First-principles data

Crystal  Space group  System  Theory  Result
cadmium metaborate (CdB₂O₄)  Cccm  -1.6% uniaxial strain parallel to [100]  PBEsol0+SOC  theoretical band gap 5.52 eV
CsBrF2  P63/mmc  -  PET-MAD-S 1.6 (machine-learned potential)  volume 30.9 Å³ per atom